Crystal; Space group; Theory; Remark; Result
triclinic Rb34Sr7S24; P1; DFT (r2SCAN); -; "unit cell volume 2419 Å³; number of formula units Z 1"
tetragonal BeZnO2; I-42d; hybrid DFT (HSE06); -; unit cell volume (Z = 4) 144.6 Å³
tetragonal MnFe3S4; P-42m; DFT (r2SCAN); -; "unit cell volume 156.5 Å³; number of atoms in the cell 8"
tetragonal MgTaRuCu; P4222; PET-OMAD-S (machine-learned potential); -; "unit cell volume 239.9 Å³; number of atoms in the cell 16"
rhombohedral GaInAsSb; R3m; DFT (PBE); -; "unit cell volume (hexagonal axes) 358.0 Å³; number of formula units Z 3"
orthorhombic HfTi2AlC4; Pmmm; LAK; -; unit cell volume (Z = 1) 86.93 Å³
cubic ordered PdIn0.5Ga0.5; Fm-3m; rev-vdW-DF2; -; unit cell volume (16 atoms) 266.1 Å³
orthorhombic Co2HfGe2; Fmmm; DFT (PBEsol); doubtful: it relaxed to a cell whose proportions differ from the given one's by over 8%; unit cell volume (Z = 4) 280.4 Å³
SrNiO3; Pnma; DFT (r2SCAN); -; unit cell volume (Z = 4) 240.8 Å³
orthorhombic Al2W3O12; Pbcn; PBE0; -; unit cell volume (68 atoms) 1059 Å³
trigonal InGaP2; P3m1; DFT (PBEsol); -; "unit cell volume 90.72 Å³; number of formula units Z 1"
monoclinic WSeBr3; C2/m; r2SCAN+rVV10; -; "unit cell volume 536.8 Å³; number of atoms in the cell 20"
face-centered cubic Pt; -; GFN1-xTB (tight binding); -; unit cell volume (4 atoms) 69.14 Å³
orthorhombic La2Ni2Ag; Cmmm; MACE-MPA-0 (machine-learned potential); -; "unit cell volume (10 atoms) 223.9 Å³; volume per atom 22.39 Å³"
Pb2TiTaO6; P4/mmm; DFT (PBE); -; "unit cell volume 132.3 Å³; number of formula units Z 1; volume per atom 13.23 Å³"
trigonal AgPdIrO6; P-31c; DFT (r2SCAN); -; "unit cell volume 213.5 Å³; number of formula units Z 2; volume per atom 11.86 Å³"